Calculated properties

Task: estimate the GGA-PBEsol result for 2H-SiGe(10-10) (10.2 Å film, hydrogen-capped).
Answer: conduction band minimum below the vacuum level 3.6 eV

Q: What does r2SCAN meta-GGA give for a (010) film of CdAs (about 8 Å thick, with Bi for the outermost As)?
A: The conduction band minimum below the vacuum level is 3.7 eV.

Task: estimate the r²SCAN+rVV10 result for a two-dimensional crystal of In2SeS (remark: doubtful).
Answer: conduction band minimum below the vacuum level 4.4 eV

Q: What does DFT-LDA give for a two-dimensional crystal of GeBi2Te4 (space group R-3m) (2 layers)?
A: The conduction band minimum below the vacuum level is 4.4 eV.

Task: estimate the PBE+D3 result for chalcopyrite Ga2PAs(110) (5.9 Å film).
Answer: conduction band minimum below the vacuum level 4.9 eV

Experiment gives SnSe2 (P-3m1) a surface electron affinity of 5.18 eV (n-type).
Q: What does DFT-LDA give for a sheet of 1T-SnSe2 (space group P-3m1) (3 layers)?
A: The conduction band minimum below the vacuum level is 5.6 eV.

Q: What does HSE06 hybrid DFT give for the (11-20) surface of GaAl4P5 (space group R3m) (5.8 Å film)?
A: The conduction band minimum below the vacuum level is 4.9 eV.

Q: What does GGA-PBE give for a two-dimensional crystal of VSe2 (vanadium diselenide) (on the lattice of NbSe2)?
A: The conduction band minimum below the vacuum level is 5.3 eV.